Simulation summary

LaCsSTe in R3m by hybrid DFT (HSE06) -> unit-cell volume (hexagonal axes) 452.4 Å³, number of formula units Z 3, volume per atom 37.70 Å³
intermetallic DyCu3Ga2 in P6/mmm, hexagonal by DFT (r2SCAN) -> cell volume V 93.30 Å³, number of atoms in the cell 6, volume per atom 15.55 Å³
MgZnO2 (magnesium zinc oxide) in Pmn21, orthorhombic by DFT (LDA) -> unit cell volume 93.11 Å³, number of formula units Z 2, volume per atom 11.64 Å³
inverse spinel Mg2SnO4 in Imma by hybrid DFT (HSE06) -> unit-cell volume (28 atoms) 322.3 Å³
LaScP2 in R-3m by MACE-MPA-0 (machine-learned potential) -> volume of the conventional unit cell (hexagonal axes, Z = 3) 273.1 Å³
Ir2AuZn3 in P4/mmm by PET-OMAD-S (machine-learned potential) -> unit cell volume (6 atoms) 83.65 Å³
Mg3Sb2As4 in P-43m, cubic by DFT (r2SCAN) -> volume of the conventional unit cell (Z = 1) 252.0 Å³, volume per atom 28.00 Å³
NaBa4Sb3O12 in Im-3m, cubic by DFT (PBE) -> unit cell volume (40 atoms) 592.4 Å³
CdGaF6 in R-3 by r²SCAN+SOC -> unit-cell volume (hexagonal axes, Z = 3) 313.9 Å³, volume per atom 13.08 Å³
Ba(OH)2·2H2O in Pm by r²SCAN+rVV10 -> unit cell volume 101.3 Å³, number of atoms in the cell 11, volume per atom 9.210 Å³
HfWO4 (hafnium tungsten oxide) in P4/nmm, tetragonal by DFT (r2SCAN) -> volume of the unit cell (Z = 2) 123.3 Å³
intermetallic Sc2AgGa in Fm-3m, cubic by OFR2 -> volume of the conventional unit cell 304.1 Å³, number of atoms in the cell 16, volume per atom 19.00 Å³
WZ indium monophosphide by WC -> cell volume 102.2 Å³, number of formula units Z 2, volume per atom 25.54 Å³
Cs3FeSe4 (cesium iron selenide) in I4/mmm, tetragonal by DFT (PBEsol) (remark: not the ground state) -> unit-cell volume (Z = 2) 613.6 Å³
Mg2Si2SbPAs2 in C2 by PET-OMAD-S (machine-learned potential) -> volume of the conventional unit cell 384.7 Å³, number of atoms in the cell 16, volume per atom 24.04 Å³
B2 LuAu by DFT (PBEsol) -> volume of the conventional unit cell 42.04 Å³, number of atoms in the cell 2
BaCaAl2Si2 (barium calcium aluminum silicide) in P-6m2, hexagonal by DFT (r2SCAN) -> unit-cell volume 148.3 Å³, number of atoms in the cell 6, volume per atom 24.71 Å³
intermetallic MgSn2Bi2 in Cmc21, orthorhombic by MACE-MPA-0 (machine-learned potential) -> unit-cell volume (Z = 4) 598.6 Å³, volume per atom 29.93 Å³
intermetallic Li3Cu in Pmm2, orthorhombic by SOGGA -> unit cell volume (4 atoms) 58.12 Å³, volume per atom 14.53 Å³
LuScS2Br2 in Pmm2, orthorhombic by r²SCAN+D3(BJ) -> cell volume V (6 atoms) 159.2 Å³
NaZnHBr2 in Pmmm by SevenNet-0 (machine-learned potential) -> unit-cell volume (5 atoms) 101.9 Å³
fluorite protactinium(IV) oxide by DFT (r2SCAN) -> unit cell volume 160.7 Å³, number of atoms in the cell 12, volume per atom 13.39 Å³
intermetallic V2Pt3Zn in P4/mmm, tetragonal by DFT (LDA) -> cell volume 81.08 Å³, number of atoms in the cell 6
Ba2RhNbO6 (barium rhodium niobium oxide) in Fm-3m, cubic by AM05 -> cell volume 524.7 Å³, number of formula units Z 4
Ca3AuIn2 in P4/mmm by r²SCAN+D3(BJ)-ATM -> volume of the unit cell 156.6 Å³, number of atoms in the cell 6, volume per atom 26.10 Å³
intermetallic Nb6NiCu in I4/mmm, tetragonal by SevenNet-l3i5 (machine-learned potential) (remark: doubtful: it relaxed to a cell whose proportions differ from the given one's by over 8%) -> unit cell volume 268.8 Å³, number of atoms in the cell 16
Ga4Si2SeS in I-4, tetragonal by DFT (PBEsol) -> unit cell volume (16 atoms) 360.2 Å³
WSb2O6 in P1, triclinic by r²SCANh -> unit cell volume 510.8 Å³, number of formula units Z 4, volume per atom 14.19 Å³
Sr2HfZrO6 (strontium hafnium zirconium oxide) in C2/m, monoclinic by DFT (r2SCAN) -> unit cell volume 275.6 Å³, number of formula units Z 2
Pd20Au3Ge6 in Fm-3m by DFT (r2SCAN) -> volume of the conventional unit cell (Z = 4) 1843 Å³
potassium tetrahydrogallate in Pnma, orthorhombic by DFT (r2SCAN) -> cell volume V (24 atoms) 355.4 Å³, volume per atom 14.81 Å³
HfNi2Sb (hafnium nickel antimonide) in P63/mmc, hexagonal by DFT (PBEsol) -> conventional cell volume 122.2 Å³, number of atoms in the cell 8